First-principles data

compound	space group	system	method	result
Mg$_4$VO$_5$	R-3m	temperature: 300	Boltzmann equation in PET-OMat, on a structure that the potential relaxed and DFT didn't	mode-averaged relative phonon linewidth ⟨Γ/ω⟩ (MLFF + BTE, 300 K) 0.97 %; relative coherence contribution to the lattice thermal conductivity at 300 K (BTE, machine-learned potential) 3.34 %; four-phonon scattering rate normalized to the total rate for heat-carrying phonons at 300 K (BTE with MLP force constants) 10.7 %; phonon mean-free-path at a normalised accumulated thermal conductivity of 0.5 at 300 K (Peierls–Boltzmann equation, ML interatomic potential) 16.9 nm
SbSe2	C2/m	temperature: 300	Boltzmann equation in PET-MAD, on a structure that the potential relaxed and DFT didn't	mode-averaged relative phonon linewidth ⟨Γ/ω⟩ (MLFF + BTE, 300 K) 9.33 %